Simulation summary

Formula & Symmetry & Case & Theory & Cl adsorption energy (HSE06+D4) [eV] \\
\hline
Mg2Ga & P-62c & (11-22) surface & the study of adsorption in HSE06+D4 (starting from r²SCAN's structures) & -2.49 \\